Simulation summary

C12H36Cl2MoP4 (space group I-42m)
functional: r²SCAN+rVV10
mean Bader charge (Mo): 1.11 e
mean Bader charge (C): -0.64 e
mean Bader charge (P): 1.68 e
mean Bader charge (H): 0.04 e
mean Bader charge (Cl): -0.69 e

Cs<sub>4</sub>Mn<sub>3</sub>InCl<sub>12</sub> (space group Im-3m)
functional: r²SCAN+U+rVV10
mean Bader charge (Cs): 0.87 e
mean Bader charge (Mn): 1.46 e
mean Bader charge (In): 1.29 e
mean Bader charge (Cl): -0.76 e

CaScGa2Al2 (space group P-3m1)
functional: DFT-r2SCAN
mean Bader charge (Ca): 1.33 e
mean Bader charge (Sc): 1.39 e
mean Bader charge (Ga): -2.06 e
mean Bader charge (Al): 0.70 e

PdGeAs<sub>4</sub> (space group P2<sub>1</sub>/c)
functional: DFT-r2SCAN
mean Bader charge (Pd): -0.09 e
mean Bader charge (Ge): 0.52 e
mean Bader charge (As): -0.11 e

CoSnF<sub>6</sub>·6H<sub>2</sub>O (space group P-1)
functional: r²SCAN+U+rVV10
mean Bader charge (Co): 1.51 e
mean Bader charge (Sn): 2.84 e
mean Bader charge (O): -1.25 e
mean Bader charge (H): 0.64 e
mean Bader charge (F): -0.76 e

La<sub>4</sub>Cd<sub>3</sub>Tl (space group R-3m)
functional: DFT-r2SCAN
mean Bader charge (La): 1.18 e
mean Bader charge (Cd): -1.10 e
mean Bader charge (Tl): -1.43 e

Sr<sub>3</sub>CaMnTi<sub>3</sub>O<sub>12</sub> (space group Pma2)
functional: r²SCAN+U
mean Bader charge (Sr): 1.62 e
mean Bader charge (Ca): 1.64 e
mean Bader charge (Mn): 2.02 e
mean Bader charge (Ti): 2.38 e
mean Bader charge (O): -1.30 e

BiScTaO6 (space group P42nm)
functional: DFT-r2SCAN
mean Bader charge (Bi): 2.28 e
mean Bader charge (Sc): 2.15 e
mean Bader charge (Ta): 3.03 e
mean Bader charge (O): -1.24 e

Mn<sub>2</sub>Pd<sub>2</sub>Au<sub>3</sub> (space group C2/m)
functional: DFT-r2SCAN
mean Bader charge (Mn): 1.01 e
mean Bader charge (Pd): -0.27 e
mean Bader charge (Au): -0.49 e

ordered K<sub>0.5</sub>Na<sub>0.5</sub>HgBr<sub>3</sub> (space group R-3)
functional: r²SCAN+rVV10
mean Bader charge (K): 0.84 e
mean Bader charge (Na): 0.87 e
mean Bader charge (Hg): 0.72 e
mean Bader charge (Br): -0.52 e

CaLaPd<sub>8</sub>B<sub>2</sub> (space group P6/mmm)
functional: DFT-r2SCAN
mean Bader charge (Ca): 1.43 e
mean Bader charge (La): 1.66 e
mean Bader charge (Pd): -0.42 e
mean Bader charge (B): 0.14 e

NiAu<sub>2</sub>GeO<sub>4</sub> (space group P2/m)
functional: r²SCAN+U
mean Bader charge (Ni): 1.33 e
mean Bader charge (Au): 0.45 e
mean Bader charge (Ge): 2.48 e
mean Bader charge (O): -1.18 e

Nd<sub>2</sub>O<sub>2</sub>(O<sub>2</sub>) (space group C2/m)
functional: DFT-r2SCAN
mean Bader charge (Nd): 2.20 e
mean Bader charge (O): -1.10 e

Nb<sub>4</sub>GaC<sub>2</sub> (space group Cmcm)
functional: DFT-r2SCAN
mean Bader charge (Nb): 1.22 e
mean Bader charge (Ga): -1.10 e
mean Bader charge (C): -1.89 e

HfPt6Cu5 (space group Cmmm)
functional: DFT-r2SCAN
mean Bader charge (Hf): 1.95 e
mean Bader charge (Pt): -0.60 e
mean Bader charge (Cu): 0.33 e

Rb<sub>3</sub>CmAt<sub>6</sub> (space group C2)
functional: r²SCAN+rVV10
mean Bader charge (Rb): 0.81 e
mean Bader charge (Cm): 1.73 e
mean Bader charge (At): -0.69 e

Na<sub>3</sub>La<sub>2</sub>YSe<sub>6</sub> (space group C2/m)
functional: r²SCAN+rVV10
mean Bader charge (Na): 0.86 e
mean Bader charge (La): 1.84 e
mean Bader charge (Y): 1.98 e
mean Bader charge (Se): -1.37 e

MoAs<sub>2</sub>S (space group C2/m)
functional: DFT-r2SCAN
mean Bader charge (Mo): 1.01 e
mean Bader charge (As): -0.15 e
mean Bader charge (S): -0.71 e

Y<sub>4</sub>In<sub>5</sub>S<sub>13</sub> (space group Pbam)
functional: DFT-r2SCAN
mean Bader charge (Y): 2.04 e
mean Bader charge (In): 1.37 e
mean Bader charge (S): -1.15 e

C4H6N4O (space group P21/c)
functional: r²SCAN+rVV10
mean Bader charge (C): 1.02 e
mean Bader charge (H): 0.42 e
mean Bader charge (O): -1.27 e
mean Bader charge (N): -1.33 e

Y<sub>6</sub>PtP<sub>2</sub>S<sub>3</sub> (space group C2/m)
functional: DFT-r2SCAN
mean Bader charge (Y): 1.81 e
mean Bader charge (Pt): -2.13 e
mean Bader charge (P): -1.99 e
mean Bader charge (S): -1.58 e

Sc<sub>3</sub>Mg<sub>3</sub>In<sub>2</sub> (space group Pmmm)
functional: DFT-r2SCAN
mean Bader charge (Sc): 1.12 e
mean Bader charge (Mg): 0.63 e
mean Bader charge (In): -2.62 e

Co<sub>3</sub>Ni<sub>2</sub>Pd<sub>2</sub> (space group C2/m)
functional: DFT-r2SCAN
mean Bader charge (Co): 0.19 e
mean Bader charge (Ni): 0.03 e
mean Bader charge (Pd): -0.32 e

Sc<sub>4</sub>CoRh<sub>2</sub> (space group R-3m)
functional: DFT-r2SCAN
mean Bader charge (Sc): 1.45 e
mean Bader charge (Co): -1.08 e
mean Bader charge (Rh): -2.36 e